Calculated properties

ZnCu2P2 [I4/mmm] / MACE-MPA-0 (machine-learned potential) / conventional cell volume 152.2 Å³ / number of formula units Z 2 / volume per atom 15.22 Å³
Co$_{9}$Fe$_{3}$Ti$_{4}$ [Pm$\bar{3}$m] / r2SCAN / conventional cell volume (16 atoms) 196.0 Å³